First-principles data

Within r2SCAN+D4, Ba2YCu4O8 (Y124) is found to have a formation energy from the elements of -1.9 eV/atom.
BiIrS (P213) was studied in r²SCAN, where its formation energy from the elements equals -0.3 eV/atom.
rhombohedral Tl3NbSe3S (R3m, rhombohedral) was studied in r2SCAN+rVV10, where its formation energy from the elements equals -0.7 eV/atom.
tetragonal AgRa2ReS4O2 (I4/mmm, tetragonal) was studied in SCAN (remark: doubtful: it includes the strain energy of another functional's geometry), where its formation energy from the elements equals -1.3 eV/atom.
Within LDA, orthorhombic Mo2RuCu (Cmmm, orthorhombic) is found to have a formation energy from the elements of 0.1 eV/atom.
Within r²SCAN, hexagonal Mg6RhGa2 (P-62m, hexagonal) is found to have a formation energy from the elements of -0.3 eV/atom.
hexagonal SrPtSb (P-6m2, hexagonal) was studied in PET-MAD-S 1.6 (machine-learned potential), where its formation energy from the elements equals -1.1 eV/atom.
Within GGA-PBEsol, ZnAl2Te4 (P-42m) is found to have a formation energy from the elements of -0.4 eV/atom.
Mn3Sn (Pm-3n) was studied in HSE06 (remark: not the ground state; doubtful: it includes the strain energy of another functional's geometry), where its formation energy from the elements equals 0.1 eV/atom.
monoclinic La3Pt2Ga4 (C2/m, monoclinic) was studied in r²SCAN, where its formation energy from the elements equals -1.0 eV/atom.
Within r2SCAN+rVV10, tetragonal Ag3SnSe4 (I-42m, tetragonal) is found to have a formation energy from the elements of -0.2 eV/atom.